At the r²SCAN with HSE06's shift level, a-Se0.45Te0.28Ge0.27 (remark: a learned potential made the glass; this method failed a lab check: Tauc gap, between like materials) shows a calculated band gap energy by the Tauc method of 1.177 eV.

According to r2SCAN, InPd5S (space group P4/mmm) has an ωp of 3.21 eV, an rms band velocity at the Fermi level of 3.67 ×10⁵ m/s, a ρ·λ of 20.1 ×10⁻¹⁶ Ω m², a minimum plasma frequency of 3.09 eV, a maximum Drude plasma frequency of 3.42 eV and a best-axis ρλ of 19.4 ×10⁻¹⁶ Ω m².

According to r2SCAN, Sc5GeSe5 (space group C2/m) has an avg. Bader vol. (Sc) of 11.1 Å³, an avg. Bader vol. (Ge) of 30.5 Å³ and an avg. Bader vol. (Se) of 31.4 Å³.

According to r²SCAN+U, MnSnP2O8 (space group P21/m) has an unsigned on-site spin magnetic moment (Mn, w/ SOC) of 4.17 μB.